DFT results

Within r2SCAN+rVV10, Sr9Bi2Te6 [P21/c] is found to have a unit cell volume of 2631 Å³, a number of atoms in the cell of 68 and a volume per atom of 38.69 Å³.
HfNiSn half-Heusler was studied in r²SCAN, where its unit cell volume equals 223.7 Å³ and its number of formula units Z equals 4.
VCoSi [R-3m, No. 166] was studied in GGA-PBEsol, where its conventional cell volume (hexagonal axes) equals 237.0 Å³ and its number of atoms in the cell equals 18.
Within r²SCAN, Ga2Ti2O7 [P-1, No. 2] is found to have a unit cell volume of 223.5 Å³, a number of atoms in the cell of 22 and a volume per atom of 10.16 Å³.
Within GGA-PBEsol, HfSnSe4 [C2] is found to have a unit-cell volume of 362.1 Å³ and a number of atoms in the cell of 12.
CrPt2Cu [P4/mmm] was studied in BEEF-vdW, where its volume of the conventional unit cell equals 56.95 Å³ and its number of formula units Z equals 1.
Within r2SCAN+D3(BJ), PdNSe2F6 [Cmmm] is found to have a cell volume V of 309.3 Å³ and a number of atoms in the cell of 20.
Within GGA-PBEsol, Ba2Ca2Au4AsP3 [Cm, No. 8] is found to have a cell volume V of 546.6 Å³ and a number of atoms in the cell of 24.
Within r²SCAN, ScAgGe [P-62m] is found to have a cell volume (9 atoms) of 165.4 Å³.
Within HSE, Cd2GaBiO6 [R3, No. 146] is found to have a volume of the conventional unit cell (hexagonal axes, Z = 3) of 366.0 Å³.
Y2NH3 [I-42d] was studied in r²SCAN, where its conventional cell volume equals 308.2 Å³ and its number of formula units Z equals 4.
Mg3VO4 [Cmmm] was studied in PET-OMat-S (machine-learned potential) (remark: not the ground state), where its unit cell volume equals 159.4 Å³ and its number of atoms in the cell equals 16.
KCu3S2 [C2/m, No. 12] was studied in r2SCAN+rVV10, where its volume of the conventional unit cell equals 416.9 Å³, its number of formula units Z equals 4 and its volume per atom equals 17.37 Å³.
YAgS2 [P-421m, No. 113] was studied in BEEF-vdW, where its conventional cell volume equals 179.0 Å³, its number of formula units Z equals 2 and its volume per atom equals 22.38 Å³.
Within r²SCAN, YAlO3 [R32, No. 155] is found to have a unit cell volume (hexagonal axes, 30 atoms) of 341.1 Å³ and a volume per atom of 11.37 Å³.
Eu2CuGaSn2 [P3m1] was studied in r2SCAN+rVV10, where its unit cell volume equals 147.0 Å³ and its number of atoms in the cell equals 6.
Within r2SCAN+U, Cu3Os4O12 [Im-3] is found to have a conventional cell volume of 405.1 Å³, a number of atoms in the cell of 38 and a volume per atom of 10.66 Å³.
γ-Sn3N4 was studied in r²SCAN, where its unit-cell volume equals 739.1 Å³ and its number of formula units Z equals 8.
PtPd15 [P-6m2, No. 187] was studied in GGA-PBEsol, where its unit-cell volume equals 234.2 Å³, its number of atoms in the cell equals 16 and its volume per atom equals 14.64 Å³.
Ni5Ir [C2/m] was studied in r2SCAN+rVV10, where its cell volume V (Z = 2) equals 134.2 Å³ and its volume per atom equals 11.18 Å³.
Within rev-vdW-DF2, Ge4SiC3 [P-6m2, No. 187] is found to have a cell volume V of 147.6 Å³ and a number of atoms in the cell of 8.
Within PW91, AgCuHg [Imma, No. 74] is found to have a cell volume of 207.8 Å³ and a number of atoms in the cell of 12.
Sc2Ir5AlB2 [P4/mbm, No. 127] was studied in r²SCAN, where its volume of the unit cell (Z = 2) equals 265.0 Å³ and its volume per atom equals 13.25 Å³.
Within r2SCAN+rVV10, Rb2Ga2As2O [C2/m, No. 12] is found to have a volume of the unit cell (Z = 2) of 334.0 Å³ and a volume per atom of 23.86 Å³.
Within r2SCAN+U, CrSbO4 [I41md] is found to have a volume of the conventional unit cell (24 atoms) of 259.9 Å³.
Pd3C [P6322, No. 182] was studied in GGA-PBEsol, where its volume of the conventional unit cell (8 atoms) equals 102.1 Å³.
BaGe3 [P63/mmc, No. 194] was studied in r²SCAN, where its unit cell volume equals 208.5 Å³ and its number of atoms in the cell equals 8.
Within r²SCAN, Ba4CoS5 [Pnma, No. 62] is found to have a unit cell volume of 1172 Å³ and a number of formula units Z of 4.
Within r²SCAN, Sc2NiS [Cmcm, No. 63] is found to have a volume of the conventional unit cell (Z = 4) of 274.9 Å³ and a volume per atom of 17.18 Å³.
Within PET-MAD-S 1.6 (machine-learned potential), RbAlF2Cl2 [P4/mmm, No. 123] is found to have a unit-cell volume (6 atoms) of 115.2 Å³.
Ca2Rh2Al3 [C2/m, No. 12] was studied in r²SCAN, where its unit cell volume equals 277.8 Å³ and its number of atoms in the cell equals 14.
Within HSE06+D3(BJ), In2GaSe3 [C2/m, No. 12] is found to have a unit cell volume (Z = 4) of 630.6 Å³.